First-principles data

| compound | symmetry | case | functional | remark | result |
|---|---|---|---|---|---|
| SrScZn4 | Pmmm | - | SOGGA11 | - | volume 22.7 A^3/atom |
| Co4PdNi | P-6m2 | (11-20) surface, 3.8 Å film | GGA-PBEsol | - | net magnetization 1.43 μB/atom |
| KLi2MnBr6 | P-1 | - | r2SCAN+U+rVV10 | - | mean atoms-in-molecules (AIM) basin volume for K 22.4 Å3; mean atoms-in-molecules (AIM) basin volume for Li 3.8 Å3; mean atoms-in-molecules (AIM) basin volume for Mn 10.8 Å3; mean atoms-in-molecules (AIM) basin volume for Br 37.7 Å3 |
| RhSbSe | #198 | - | PET-MAD-S 1.6 (machine-learned potential) | without LO-TO splitting | highest-frequency Γ mode without LO–TO splitting 241 cm-1 |